Computed values

Compound & Method & Remark & Work of interfacial separation [J/m^2] \\
\hline
Pnma MoGe2(001) on an I4/mmm Ca4Sb2O(001) substrate & r2SCAN+rVV10 & this method failed a lab check: work of separation & 1.08 \\